Task: estimate the DFT (r2SCAN) result for Au₅Ba₄Ge₃ (space group No. 8).
Answer: energy above hull 35 meV/atom, cohesive energy 3.81 eV/atom, states at Fermi level 0.30 per eV per atom, unenhanced Sommerfeld coefficient 8.5 mJ/(mol K²), density 8.84 g/cm³ and formation energy with spin-orbit coupling -0.739 eV/atom

Q: What does DFT (r2SCAN) give for Al₂IrCr₂B₂ (space group No. 65)?
A: The energy above hull is 24 meV/atom, the cohesive energy is 5.40 eV/atom, the states at Fermi level is 0.27 per eV per atom, the unenhanced Sommerfeld coefficient is 4.48 mJ/(mol K²), the density is 8.42 g/cm³ and the formation energy with spin-orbit coupling is -0.588 eV/atom.

Q: What does DFT (r2SCAN) give for NiPSe (space group No. 198)?
A: The energy above hull is 60 meV/atom, the cohesive energy is 3.84 eV/atom, the states at Fermi level is 0.54 per eV per atom, the unenhanced Sommerfeld coefficient is 3.78 mJ/(mol K²) and the density is 6.06 g/cm³.

Task: estimate the DFT (r2SCAN) result for ZrMn6Ga6 (space group Imm2).
Answer: energy above hull 43 meV/atom, cohesive energy 3.50 eV/atom, states at Fermi level 0.40 per eV per atom, unenhanced Sommerfeld coefficient 12.2 mJ/(mol K²) and density 7.10 g/cm³

Q: What does r2SCAN+rVV10 give for Cr₄GaCuTe₈ (space group No. 216)?
A: The energy above hull is 0.0 meV/atom, the cohesive energy is 3.43 eV/atom, the states at Fermi level is 0.08 per eV per atom, the unenhanced Sommerfeld coefficient is 2.7 mJ/(mol K²), the density is 6.28 g/cm³ and the formation energy with spin-orbit coupling is -0.412 eV/atom.

Q: What does DFT (r2SCAN) give for In₂Mg₃Sr (space group No. 12)?
A: The energy above hull is 18 meV/atom, the cohesive energy is 2.25 eV/atom, the states at Fermi level is 0.37 per eV per atom, the unenhanced Sommerfeld coefficient is 5.28 mJ/(mol K²) and the density is 3.93 g/cm³.

Q: What does r2SCAN+rVV10 give for Rb3U2HfTe6 (space group C2/m)?
A: The energy above hull is 38 meV/atom, the cohesive energy is 4.17 eV/atom, the states at Fermi level is 0.29 per eV per atom, the unenhanced Sommerfeld coefficient is 8.2 mJ/(mol K²), the density is 6.40 g/cm³ and the formation energy with spin-orbit coupling is -1.133 eV/atom.

Q: What does DFT (r2SCAN) give for Pd₅NbZr₆ (space group No. 71)?
A: The energy above hull is 78 meV/atom, the cohesive energy is 5.59 eV/atom, the states at Fermi level is 0.96 per eV per atom, the unenhanced Sommerfeld coefficient is 27.2 mJ/(mol K²) and the density is 8.65 g/cm³.